First-principles data

Q: What does HSE06, with r²SCAN's spin-orbit correction give for MgCdC2N4 (R-3m, no. 166) (wavelength: 248, thickness: 2000, diameter: 50, bias: 3, gap: HSE06, bands: semilocal)?
A: The calculated absorber energy bandgap (Eg) in the photodiode is 4.34 eV.

Task: estimate the HSE06, with r²SCAN's spin-orbit correction result for ZnKAs (P-6m2, no. 187) (wavelength: 630, thickness: 600, diameter: 10, bias: 0.5, gap: HSE06, bands: semilocal).
Answer: calculated absorber energy bandgap (Eg) in the photodiode 1.04 eV